Simulation summary

tetragonal RuNbO4 (I41md, #109) / r²SCAN / phonon band centre 382 cm-1 / equivalent Debye temperature for the first phonon frequency moment 733 K / width of the widest forbidden frequency range between phonon bands 51 cm-1 / zero-point vibrational energy 71.1 meV/atom / gravimetric heat capacity at constant volume (298 K) 0.432 J/(g K)
trigonal NiIr2F9 (P321, #150) / r2SCAN+U / phonon band centre 293 cm-1 / equivalent Debye temperature for the first phonon frequency moment 561 K / width of the widest forbidden frequency range between phonon bands 123 cm-1 / zero-point vibrational energy 54.4 meV/atom / gravimetric heat capacity at constant volume (298 K) 0.402 J/(g K)
K4P2S6·4H2O (P21/c) / r²SCAN / average frequency weighted by the K partial VDOS 108 cm-1 / average frequency weighted by the H partial VDOS 1643 cm-1 / average frequency weighted by the P partial VDOS 408 cm-1 / average frequency weighted by the O partial VDOS 340 cm-1 / average frequency weighted by the S partial VDOS 219 cm-1
monoclinic WSb2O6 (P21, #4) / r²SCAN / average frequency weighted by the W partial VDOS 198 cm-1 / average frequency weighted by the Sb partial VDOS 155 cm-1 / average frequency weighted by the O partial VDOS 437 cm-1